[r²SCAN] MgTe2O5 (Pbcn, #60): lattice thermal conductivity along the a axis at 300 K from the Boltzmann transport equation with r2SCAN = 2.96 W/m-K, b-axis lattice thermal conductivity at 300 K from the Boltzmann transport equation with r2SCAN = 2.54 W/m-K, c-axis phonon thermal conductivity κ_ph at T = 300 K (Boltzmann transport equation, r²SCAN meta-GGA) = 2.38 W/m-K, phonon mean free path at which the normalized cumulative κ_L reaches 0.5 (BTE with r2SCAN, T = 300 K) = 22.8 nm, κ_L (avg., isotopically pure, 300 K, r2SCAN-BTE) = 2.65 W/m-K, τ_4ph⁻¹/τ_tot⁻¹ for heat-carrying modes (r2SCAN-BTE, T = 300 K) = 7.1 %
[r²SCAN] hexagonal Y2O2S (P-3m1, #164): lattice thermal conductivity along the a axis at 300 K from the Boltzmann transport equation with r2SCAN = 17.51 W/m-K, b-axis lattice thermal conductivity at 300 K from the Boltzmann transport equation with r2SCAN = 17.51 W/m-K, c-axis phonon thermal conductivity κ_ph at T = 300 K (Boltzmann transport equation, r²SCAN meta-GGA) = 12.54 W/m-K, phonon mean free path at which the normalized cumulative κ_L reaches 0.5 (BTE with r2SCAN, T = 300 K) = 57.1 nm, κ_L (avg., isotopically pure, 300 K, r2SCAN-BTE) = 15.91 W/m-K, τ_4ph⁻¹/τ_tot⁻¹ for heat-carrying modes (r2SCAN-BTE, T = 300 K) = 3.5 %
[r²SCAN] Ba6CeO8 (Fm-3m, #225): lattice thermal conductivity along the a axis at 300 K from the Boltzmann transport equation with r2SCAN = 1.76 W/m-K, b-axis lattice thermal conductivity at 300 K from the Boltzmann transport equation with r2SCAN = 1.76 W/m-K, c-axis phonon thermal conductivity κ_ph at T = 300 K (Boltzmann transport equation, r²SCAN meta-GGA) = 1.76 W/m-K, phonon mean free path at which the normalized cumulative κ_L reaches 0.5 (BTE with r2SCAN, T = 300 K) = 11.1 nm, κ_L (avg., isotopically pure, 300 K, r2SCAN-BTE) = 1.76 W/m-K, τ_4ph⁻¹/τ_tot⁻¹ for heat-carrying modes (r2SCAN-BTE, T = 300 K) = 15.2 %
[r²SCAN] GaGe2Si4As (R3m): lattice thermal conductivity along the a axis at 300 K from the Boltzmann transport equation with r2SCAN = 49.78 W/m-K, b-axis lattice thermal conductivity at 300 K from the Boltzmann transport equation with r2SCAN = 49.78 W/m-K, c-axis phonon thermal conductivity κ_ph at T = 300 K (Boltzmann transport equation, r²SCAN meta-GGA) = 30.18 W/m-K, phonon mean free path at which the normalized cumulative κ_L reaches 0.5 (BTE with r2SCAN, T = 300 K) = 287.5 nm, κ_L (avg., isotopically pure, 300 K, r2SCAN-BTE) = 47.54 W/m-K, τ_4ph⁻¹/τ_tot⁻¹ for heat-carrying modes (r2SCAN-BTE, T = 300 K) = 7.0 %
[r²SCAN] cubic Hf3N4: lattice thermal conductivity along the a axis at 300 K from the Boltzmann transport equation with r2SCAN = 6.65 W/m-K, b-axis lattice thermal conductivity at 300 K from the Boltzmann transport equation with r2SCAN = 6.65 W/m-K, c-axis phonon thermal conductivity κ_ph at T = 300 K (Boltzmann transport equation, r²SCAN meta-GGA) = 6.65 W/m-K, phonon mean free path at which the normalized cumulative κ_L reaches 0.5 (BTE with r2SCAN, T = 300 K) = 11.5 nm, κ_L (avg., isotopically pure, 300 K, r2SCAN-BTE) = 7.27 W/m-K, τ_4ph⁻¹/τ_tot⁻¹ for heat-carrying modes (r2SCAN-BTE, T = 300 K) = 5.0 %
[r²SCAN+rVV10] BiGa2S4 (P4/nnc, #126): lattice thermal conductivity along the a axis at 300 K from the Boltzmann transport equation with r2SCAN = 3.37 W/m-K, b-axis lattice thermal conductivity at 300 K from the Boltzmann transport equation with r2SCAN = 3.37 W/m-K, c-axis phonon thermal conductivity κ_ph at T = 300 K (Boltzmann transport equation, r²SCAN meta-GGA) = 7.59 W/m-K, phonon mean free path at which the normalized cumulative κ_L reaches 0.5 (BTE with r2SCAN, T = 300 K) = 61.9 nm, κ_L (avg., isotopically pure, 300 K, r2SCAN-BTE) = 4.90 W/m-K, τ_4ph⁻¹/τ_tot⁻¹ for heat-carrying modes (r2SCAN-BTE, T = 300 K) = 7.4 %
[r²SCAN] CuZn2InSe4 (I-42m): lattice thermal conductivity along the a axis at 300 K from the Boltzmann transport equation with r2SCAN = 8.23 W/m-K, b-axis lattice thermal conductivity at 300 K from the Boltzmann transport equation with r2SCAN = 8.23 W/m-K, c-axis phonon thermal conductivity κ_ph at T = 300 K (Boltzmann transport equation, r²SCAN meta-GGA) = 8.28 W/m-K, phonon mean free path at which the normalized cumulative κ_L reaches 0.5 (BTE with r2SCAN, T = 300 K) = 120.8 nm, κ_L (avg., isotopically pure, 300 K, r2SCAN-BTE) = 8.35 W/m-K, τ_4ph⁻¹/τ_tot⁻¹ for heat-carrying modes (r2SCAN-BTE, T = 300 K) = 14.6 %
[r²SCAN+rVV10] ErSiO (R-3m, #166): lattice thermal conductivity along the a axis at 300 K from the Boltzmann transport equation with r2SCAN = 19.05 W/m-K, b-axis lattice thermal conductivity at 300 K from the Boltzmann transport equation with r2SCAN = 19.05 W/m-K, c-axis phonon thermal conductivity κ_ph at T = 300 K (Boltzmann transport equation, r²SCAN meta-GGA) = 8.15 W/m-K, phonon mean free path at which the normalized cumulative κ_L reaches 0.5 (BTE with r2SCAN, T = 300 K) = 66.9 nm, κ_L (avg., isotopically pure, 300 K, r2SCAN-BTE) = 15.65 W/m-K, τ_4ph⁻¹/τ_tot⁻¹ for heat-carrying modes (r2SCAN-BTE, T = 300 K) = 3.5 %